Computed values

| compound | symmetry | case | theory | result |
|---|---|---|---|---|
| NbNi4 | Imma, #74 | (001) surface plane, film 12.2 angstroms in thickness | HSE12 | work function 4.40 eV |
| BiCoSeO6 | P-31c, #163 | - | r²SCAN+U | electrons per atom (filled shells, Se 4p) 1.4; band centre from the valence band top (filled shells, Se 4p) -6.90 eV; electrons per atom (filled shells, O 2p) 4.9; band centre from the valence band top (filled shells, O 2p) -3.36 eV |